Calculated properties

| Crystal | Space group | Theory | Result |
|---|---|---|---|
| tetragonal Cr₂Ni₉Cu | P4/mmm, no. 123 | DFT (r2SCAN) | formation energy relative to the convex hull 34 meV per atom; energy of cohesion 4.36 eV per atom; total DOS at the Fermi energy 0.99 per eV per atom; bare linear specific-heat coefficient γ_b 28.1 mJ/(mol K²); ρ_calc 8.82 g/cm3 |
| CaNiZnAl2 | I4mm | PBEsol+DMFT | electronic heat capacity coefficient 6.955 mJ/(mol K²) |
| monoclinic Nd₂CoGe₂ | C2/m, no. 12 | DFT (r2SCAN) | formation energy relative to the convex hull 52 meV per atom; total DOS at the Fermi energy 0.49 per eV per atom; bare linear specific-heat coefficient γ_b 5.75 mJ/(mol K²); ρ_calc 7.47 g/cm3; total magnetic moment μ_tot excluding 4f electrons 0.00 μB per formula unit |
| tetragonal BaSr₂SbN | P4/mmm, no. 123 | r²SCAN+rVV10 | formation energy relative to the convex hull 46 meV per atom; energy of cohesion 3.85 eV per atom; total DOS at the Fermi energy 0.02 per eV per atom; bare linear specific-heat coefficient γ_b 0.25 mJ/(mol K²); ρ_calc 5.06 g/cm3; ΔH_f (incl. SOC) -1.112 eV per atom |
| orthorhombic MgNiSnO₄ | Imma, no. 74 | r²SCAN+U | Cv (T = 50 K) 12.6 J/(mol K); Cv (T = 100 K) 43.4 J/(mol K); Cv (T = 200 K) 100.8 J/(mol K); Cv (T = 298 K) 131.6 J/(mol K); Cv (T = 600 K) 161.7 J/(mol K); Cv (T = 1000 K) 170.1 J/(mol K) |
| monoclinic Zr₂Ta | C2/m, no. 12 | DFT (r2SCAN) | formation energy relative to the convex hull 106 meV per atom; energy of cohesion 6.34 eV per atom; total DOS at the Fermi energy 0.88 per eV per atom; bare linear specific-heat coefficient γ_b 6.24 mJ/(mol K²); ρ_calc 9.32 g/cm3; ΔH_f (incl. SOC) 0.103 eV per atom |
| cubic Laves phase SrRh₂ | - | DFT (r2SCAN) | phonon entropy at 50 K 14.7 J/(mol K); phonon entropy at 100 K 46.2 J/(mol K); phonon entropy at 200 K 91.2 J/(mol K); phonon entropy at 298 K 119.7 J/(mol K); phonon entropy at 600 K 171.3 J/(mol K); phonon entropy at 1000 K 209.4 J/(mol K) |
| CrB-type SrSi | - | DFT-PBEsol | mean linear thermal expansivity at 300 K 13.19 ppm/°C; heat-capacity-weighted average of the mode Grüneisen parameters at 300 K 1.274; heat capacity at 300 K under constant pressure 48.04 J/(mol K); entropy (298.15 K) 67.28 J/(mol K) |
| Ni7In2GaAs2 | C2/m | DFT (r2SCAN) | formation energy relative to the convex hull 102 meV per atom; energy of cohesion 4.01 eV per atom; total DOS at the Fermi energy 0.37 per eV per atom; bare linear specific-heat coefficient γ_b 10.4 mJ/(mol K²); ρ_calc 8.20 g/cm3 |
| hexagonal YAuZn | P-62m, no. 189 | DFT (r2SCAN) | formation energy relative to the convex hull 8 meV per atom; energy of cohesion 3.75 eV per atom; total DOS at the Fermi energy 0.63 per eV per atom; bare linear specific-heat coefficient γ_b 4.47 mJ/(mol K²); ρ_calc 9.46 g/cm3; ΔH_f (incl. SOC) -0.774 eV per atom |
| monoclinic Ni₃Si₄ | C2/m, no. 12 | DFT (r2SCAN) | formation energy relative to the convex hull 60 meV per atom; energy of cohesion 5.02 eV per atom; total DOS at the Fermi energy 0.32 per eV per atom; bare linear specific-heat coefficient γ_b 5.32 mJ/(mol K²); ρ_calc 5.48 g/cm3 |
| monoclinic GdY₂Sc₃O₆(O₂)₃ | Cm, no. 8 | harmonic phonons (r²SCAN, with PBEsol's Born charges) | band-edge frequency ratio f_upper/f_lower of the first phononic bandgap calculated with r2SCAN (1 if no gap exists) 1.46; phonon zero-point energy computed with the r2SCAN functional 67.4 meV per atom; vibrational entropy S_vib at 298 K (r2SCAN) 319 J/(mol K); harmonic heat capacity at 298 K by r2SCAN 346 J/(mol K) |